DFT results

ZrTaC2 (R-3m); PBEsol with the coupling to phonons; Sommerfeld coefficient γ 4.05 mJ/(mol K²)
Ra2CuZn (R3m); PBEsol with the coupling to phonons; Sommerfeld coefficient γ 8.38 mJ/(mol K²)